Calculated properties

r2SCAN+rVV10 predicts that Hg2CdTe2S in Cmc21 has a cell volume V of 749.8 Å³, a number of formula units Z of 4 and a volume per atom of 31.24 Å³.
PET-OMat-S (machine-learned potential) predicts that CuTlO2 in R-3m has a conventional cell volume (hexagonal axes) of 152.3 Å³, a number of formula units Z of 3 and a volume per atom of 12.69 Å³.
DFT (PBE) predicts that CrDy3Mg2S8 in No. 166 has a cell volume (hexagonal axes, Z = 3) of 981.1 Å³.
r2SCANh gives Sn8ZnCd7Cu16S32 in No. 121 a unit cell volume of 2689 Å³ and a number of formula units Z of 2.
DFT (PBEsol) predicts that Cu4ZrLi in No. 216 has a unit cell volume (24 atoms) of 328.0 Å³.
r2SCANh gives AlGa7Mg16P8N32 in No. 8 a conventional cell volume of 1391 Å³, a number of formula units Z of 2 and a volume per atom of 10.87 Å³.
DFT (r2SCAN) gives Nb2ON2F in C2/m a conventional cell volume of 326.2 Å³ and a number of formula units Z of 4.
PET-MAD-S 1.6+D3(BJ) (machine-learned potential) predicts that RuSr2H6 in No. 225 has a unit cell volume (36 atoms) of 427.7 Å³.
rev-vdW-DF2 predicts that Sn8Se5S3 in No. 1 has a volume of the unit cell of 419.8 Å³, a number of atoms in the cell of 16 and a volume per atom of 26.24 Å³.
DFT (r2SCAN) gives In7P2As3Sb2 in No. 8 a cell volume (28 atoms) of 824.6 Å³.
DFT (PBEsol) gives VNb2Ta3N6 in No. 150 a volume of the conventional unit cell of 131.6 Å³, a number of atoms in the cell of 12 and a volume per atom of 10.97 Å³.
r2SCAN+rVV10 predicts that W2MoTiTe8 in P3m1 has a unit cell volume of 316.0 Å³ and a number of formula units Z of 1.
MACE-MPA-0 (machine-learned potential) gives SnK2H6 in No. 225 a unit cell volume (Z = 4) of 565.8 Å³.
DFT (PBEsol) predicts that MoTi7 in No. 123 has a cell volume (8 atoms) of 129.7 Å³.
rVV10 predicts that ZnAt2 in C2/c (remark: doubtful: it relaxed to a cell whose proportions differ from the given one's by over 8%) has a cell volume (12 atoms) of 480.7 Å³.
MACE-MPA-0 (machine-learned potential) predicts that YbTe in No. 225 has a unit cell volume (8 atoms) of 254.6 Å³.